Simulation summary

r²SCAN predicts that Hg₃BO₃ (space group R3̄c) has a formation energy of -1.06 eV per atom.

r²SCAN+rVV10 gives Ho₃ScS₆ (space group R3̄) a formation energy of -2.33 eV per atom.

r²SCAN predicts that Ta₂VN₃ (space group P6̄m2) has a formation energy of -1.29 eV per atom.

r²SCAN+rVV10 predicts that CsCl₄ (space group I4₁/amd) has a formation energy of -0.87 eV per atom.

r²SCAN gives Nb₃Re (space group Fm3̄m) a formation energy of -0.23 eV per atom.

GGA-PBEsol gives Pd₄CuAl₃ (space group Im3̄m) a formation energy of -0.75 eV per atom.

r²SCAN gives Li₂In₃ (space group I4₁/amd) a formation energy of -0.31 eV per atom.

r²SCAN+rVV10 gives KNaAl₂S₄ (space group I4̄) a formation energy of -1.43 eV per atom.

r²SCAN+rVV10 predicts that Li₆Nd₃C (space group I4/mmm) has a formation energy of 0.00 eV per atom.

MACE-MPA-0 (machine-learned potential) gives La₂LuAl₃O₉ (space group Cmmm) a formation energy of -3.40 eV per atom.

r²SCAN+rVV10 gives LiCdSb (space group Pnma) a formation energy of -0.38 eV per atom.

r²SCAN gives LiAuF2 (space group P42/mcm) a formation energy of -1.86 eV per atom.